{"formula": "At2BrCl5", "sg": "Cm", "xc": "r2SCAN+D3(BJ)", "remark": "doubtful: it relaxed to a cell whose proportions differ from the given one's by over 8%", "heat of formation [eV per atom]": -0.54}
{"formula": "Ba3Sb", "sg": "Pnma", "case": "121Sb Mössbauer spectrum", "xc": "r2SCAN+rVV10", "δ(Sb) relative to InSb [mm/s]": 1.04, "quadrupole coupling eQV_zz at the Sb site [mm/s]": 2.82, "principal component of the electric field gradient at the antimony site [×10²¹ V/m²]": -6.44, "quadrupole asymmetry parameter for antimony": 0.82}
{"formula": "Ni3Cr3C", "sg": "Fd-3m, no. 227", "xc": "r2SCAN meta-GGA", "net spin moment [μB per atom]": 0.00}
{"formula": "Al5LiS8", "sg": "F-43m, no. 216", "xc": "r2SCAN meta-GGA", "E above hull [meV per atom]": 5, "cohesive energy per atom [eV per atom]": 4.39, "volumetric mass density [g/cm³]": 2.64, "lab value": "Li0.5Al2.5S4 (alloy, spinel, Fd-3m): density 2.65 g/cm³ (X-ray density)"}